{"compound": "GaTiRu2", "space_group": "P4/mmm", "method": "DFT (r2SCAN)", "remark": "metallic, and in good metals electrons carry most of the heat", "B/G": 2.22, "compressional wave velocity [km/s]": 6.22, "transverse elastic wave velocity vt [km/s]": 3.30, "Debye-averaged speed of sound [km/s]": 3.69, "Debye temperature (ΘD) [K]": 456, "lower limit of lattice thermal conductivity [W m-1 K-1]": 1.2}
{"compound": "WInMg2O6", "space_group": "P1", "method": "r2SCAN+U", "B/G": 2.10, "compressional wave velocity [km/s]": 6.44, "transverse elastic wave velocity vt [km/s]": 3.48, "Debye-averaged speed of sound [km/s]": 3.88, "Debye temperature (ΘD) [K]": 517, "lower limit of lattice thermal conductivity [W m-1 K-1]": 1.5}
{"compound": "CaNb4O8", "space_group": "Cm", "method": "DFT (r2SCAN)", "remark": "metallic, and in good metals electrons carry most of the heat", "B/G": 1.80, "compressional wave velocity [km/s]": 7.42, "transverse elastic wave velocity vt [km/s]": 4.19, "Debye-averaged speed of sound [km/s]": 4.66, "Debye temperature (ΘD) [K]": 601, "lower limit of lattice thermal conductivity [W m-1 K-1]": 1.6}
{"compound": "ZnAg2Y", "space_group": "Cmcm", "method": "DFT (r2SCAN)", "remark": "metallic, and in good metals electrons carry most of the heat", "B/G": 3.95, "compressional wave velocity [km/s]": 3.70, "transverse elastic wave velocity vt [km/s]": 1.61, "Debye-averaged speed of sound [km/s]": 1.82, "Debye temperature (ΘD) [K]": 198, "lower limit of lattice thermal conductivity [W m-1 K-1]": 0.52}
{"compound": "Ga4CaSr", "space_group": "Imm2", "method": "DFT (r2SCAN)", "remark": "metallic, and in good metals electrons carry most of the heat", "B/G": 1.36, "compressional wave velocity [km/s]": 4.48, "transverse elastic wave velocity vt [km/s]": 2.73, "Debye-averaged speed of sound [km/s]": 3.01, "Debye temperature (ΘD) [K]": 319, "lower limit of lattice thermal conductivity [W m-1 K-1]": 0.70}
{"compound": "CaBaTe2", "space_group": "C2/m", "method": "r2SCAN+rVV10", "B/G": 1.67, "compressional wave velocity [km/s]": 3.65, "transverse elastic wave velocity vt [km/s]": 2.11, "Debye-averaged speed of sound [km/s]": 2.34, "Debye temperature (ΘD) [K]": 208, "lower limit of lattice thermal conductivity [W m-1 K-1]": 0.39}
{"compound": "Zn3Fe2(SeO3)6", "space_group": "P21/c", "method": "r2SCAN+U", "B/G": 1.99, "compressional wave velocity [km/s]": 4.50, "transverse elastic wave velocity vt [km/s]": 2.47, "Debye-averaged speed of sound [km/s]": 2.75, "Debye temperature (ΘD) [K]": 342, "lower limit of lattice thermal conductivity [W m-1 K-1]": 0.91}
{"compound": "LaKP4O12", "space_group": "P21", "method": "DFT (r2SCAN)", "B/G": 1.36, "compressional wave velocity [km/s]": 5.19, "transverse elastic wave velocity vt [km/s]": 3.16, "Debye-averaged speed of sound [km/s]": 3.49, "Debye temperature (ΘD) [K]": 429, "lower limit of lattice thermal conductivity [W m-1 K-1]": 1.1}
{"compound": "CaLa6Mg5", "space_group": "Cmmm", "method": "DFT (r2SCAN)", "remark": "metallic, and in good metals electrons carry most of the heat", "B/G": 1.74, "compressional wave velocity [km/s]": 3.64, "transverse elastic wave velocity vt [km/s]": 2.07, "Debye-averaged speed of sound [km/s]": 2.30, "Debye temperature (ΘD) [K]": 215, "lower limit of lattice thermal conductivity [W m-1 K-1]": 0.42}
{"compound": "Mo4W3Nb", "space_group": "Pmmm", "method": "DFT (r2SCAN)", "remark": "metallic, and in good metals electrons carry most of the heat", "B/G": 2.14, "compressional wave velocity [km/s]": 5.81, "transverse elastic wave velocity vt [km/s]": 3.12, "Debye-averaged speed of sound [km/s]": 3.48, "Debye temperature (ΘD) [K]": 411, "lower limit of lattice thermal conductivity [W m-1 K-1]": 1.1}
{"compound": "Nb2Cs3I9", "space_group": "P63/mmc", "method": "r2SCAN+rVV10", "B/G": 1.84, "compressional wave velocity [km/s]": 2.24, "transverse elastic wave velocity vt [km/s]": 1.26, "Debye-averaged speed of sound [km/s]": 1.40, "Debye temperature (ΘD) [K]": 121, "lower limit of lattice thermal conductivity [W m-1 K-1]": 0.22}
{"compound": "Au2PtPd3", "space_group": "P4/mmm", "method": "DFT (r2SCAN)", "remark": "metallic, and in good metals electrons carry most of the heat", "B/G": 3.74, "compressional wave velocity [km/s]": 3.98, "transverse elastic wave velocity vt [km/s]": 1.77, "Debye-averaged speed of sound [km/s]": 1.99, "Debye temperature (ΘD) [K]": 237, "lower limit of lattice thermal conductivity [W m-1 K-1]": 0.66}